| compound | space group | system | experiment | functional | remark | result |
|---|---|---|---|---|---|---|
| monoclinic Mg₃BiN | C2/m | - | - | r2SCAN | - | nearest neighbours (Mg–N) 2.09 Å; nearest neighbours (Mg–Bi) 2.97 Å |
| monoclinic Cu₂Ga₂Se₇Cl₈ | C2/c | - | - | r²SCAN+rVV10 | - | mean electron effective mass 3.50 electron masses |
| ScMn6Si6 | P6/mmm | - | - | r2SCAN | - | shear modulus 127 GPa; Young's modulus 303 GPa; Poisson ratio 0.19; density 5.35 g/cm³; hydrostatic bulk modulus 163 GPa; universal anisotropy index 0.08 |
| tetragonal Ca₂ZnBiN | P4/mmm | - | - | r2SCAN | - | shear modulus 45.7 GPa; Young's modulus 112 GPa; Poisson ratio 0.22; density 5.94 g/cm³; hydrostatic bulk modulus 65.2 GPa; universal anisotropy index 0.45 |
| monoclinic SrInF₅ | C2/c | - | - | r2SCAN | - | nearest neighbours (In–F) 2.14 Å; nearest neighbours (Sr–F) 2.52 Å |
| triclinic Ta₃S₅ | P1 | - | - | HISS | - | calculated gap between filled and empty levels 0.132 eV |
| monoclinic GeO₂ | C2/c | - | GeO2 (rutile, P42/mnm): optical gap 5.35 eV (direct-allowed transition) | DD-PBE0 | - | calculated band gap 7.10 eV |
| trigonal Cs₂GdYS₄ | P-3m1 | - | - | r²SCAN+rVV10 | - | quadrupole coupling size (Gd) 151 MHz; highest NQR line (Gd) 75.4 MHz; field gradient Vzz (Y) 2.61 ×10²¹ V/m²; field gradient's asymmetry (Y) 0.00 |
| triclinic Fe₃NS₂ | P1 | - | - | r2SCAN | - | formation energy -0.37 eV per atom |
| orthorhombic Fr₂KAm₂Si₄O₁₄ | Cmmm | - | - | r2SCAN | - | electrons per atom (filled shells, K 3p) 6.0; band centre from the Fermi level (filled shells, K 3p) -12.35 eV; electrons per atom (filled shells, Am 6d) 1.4; band centre from the Fermi level (filled shells, Am 6d) -4.08 eV; electrons per atom (filled shells, Am 5f) 5.8; band centre from the Fermi level (filled shells, Am 5f) -1.88 eV |
| tetragonal NaAcMo₂O₈ | I-4 | - | - | r²SCAN shifted to the HSE06 gap | - | onset of direct absorption at 1 per μm 5.26 eV; calculated onset above band gap 0.09 eV; onset of direct absorption at 10 per μm 5.52 eV; direct absorption at 589 nm 0.00 per μm; efficiency of an ideal solar cell 0.5 μm thick by direct absorption 0.0 % |
| orthorhombic W₅NiIr₆ | Immm | - | - | r2SCAN | - | plasma frequency 3.91 eV; rms Fermi velocity 4.04 ×10⁵ m/s; resistivity times mean free path 14.6 ×10⁻¹⁶ Ω m²; lowest plasma frequency 2.96 eV; highest plasma frequency 4.86 eV; resistivity times mean free path along best axis 9.15 ×10⁻¹⁶ Ω m² |
| MgO(100) on top of bcc W(100) | - | - | - | r²SCAN+rVV10 | an idealized interface; this method failed its lab check | inverse interface capacitance with relaxed ions -1.5 m²/F; added equivalent oxide thickness with relaxed ions -0.5 Å |
| Zr2CoP | P21/m | (012) surface | - | r2SCAN | - | work function 3.83 eV |
| rhombohedral Sc₂InSbO₆ | R3 | - | - | PBEsol | - | lowest optical phonon at the zone centre (negative if imaginary) 115.8 cm⁻¹; mean electronic relative permittivity 5.868; long-wavelength refractive index (mean over directions) 2.422; birefringence (extraordinary less ordinary index) -0.109 |
| rhombohedral BTe | R-3m | - | - | r²SCAN+rVV10 | - | electron mass (in the ab plane) 0.23 m_e; electron mass (along c) 0.91 m_e |